Computed values

Q: What does r²SCAN+rVV10 with HSE06 band edges give for tetragonal NbO$_2$ (100) with an orthorhombic Ca$_2$SnO$_4$ (010) overlayer?
A: The valence offset (film less substrate) is -3.58 eV and the conduction offset (film less substrate) is -0.62 eV.

Q: What does DFT-PBEsol give for TaSnSi$_4$CGe$_5$ (R3, rhombohedral)?
A: The reflectance at 589 nm is 56.39 %, the refractive index at 589 nm is 3.987, the extinction coefficient at 589 nm is 3.421, the refractive index at 193 nm is 0.879 and the extinction coefficient at 193 nm is 2.509.

Q: What does DFT-r2SCAN give for MnIrZn$_2$ (I4/mmm, tetragonal) (remark: metallic, and in good metals electrons carry most of the heat)?
A: The electronic thermal conductivity by Wiedemann Franz at 300 K (PBEsol) is 77 W/(m K), the bulk over shear modulus is 2.54, the longitudinal sound speed is 4.66 km/s, the transverse sound speed is 2.37 km/s, the mean sound speed is 2.66 km/s, the Debye temperature is 330 K and the minimum lattice thermal conductivity is 0.91 W/(m K).

Task: estimate the DFT-HSE06 result for AgCuSn2S4 (Fmm2).
Answer: calculated band gap with spin-orbit coupling 0.00 eV

Task: estimate the DFT-r2SCAN result for U$_5$Mo$_{10}$B$_{24}$ (Pmmn, orthorhombic).
Answer: plasma frequency 1.05 eV, rms Fermi velocity 1.10 ×10⁵ m/s, resistivity times mean free path 58.2 ×10⁻¹⁶ Ω m², lowest plasma frequency 0.66 eV, highest plasma frequency 1.48 eV and resistivity times mean free path along best axis 33.9 ×10⁻¹⁶ Ω m²

Q: What does DFT-PBEsol give for Sn$_4$HgSe$_5$ (I4/m, tetragonal)?
A: The reflectance at 589 nm is 63.37 %, the refractive index at 589 nm is 4.361, the extinction coefficient at 589 nm is 4.345, the refractive index at 193 nm is 1.095 and the extinction coefficient at 193 nm is 1.580.

Task: estimate the DFT-r2SCAN result for Sc5MgCu4 (P4/mmm).
Answer: states at the Fermi level per eV per atom of its element (Sc 3d) 0.84 and states at the Fermi level per eV per atom of its element (Cu 3d) 0.11

Q: What does Boltzmann equation in PET-MAD, on a structure that the potential relaxed and DFT didn't give for Cs$_2$MgCd$_2$Te$_4$ (Ibam, orthorhombic) (temperature: 300)?
A: The share of the lattice thermal conductivity that is tunnelling between modes at 300 K by the Boltzmann equation in a learned potential is 18.89 %, the share of the heat-carrying phonons' scattering that is by four-phonon collisions at 300 K by the Boltzmann equation in a learned potential is 21.3 %, the free path beyond which half of the heat is carried at 300 K by the Boltzmann equation in a learned potential is 11.2 nm, the lattice thermal conductivity along a at 300 K by the Boltzmann equation in a learned potential is 0.48 W/(m K), the lattice thermal conductivity along b at 300 K by the Boltzmann equation in a learned potential is 0.49 W/(m K) and the lattice thermal conductivity along c at 300 K by the Boltzmann equation in a learned potential is 0.37 W/(m K).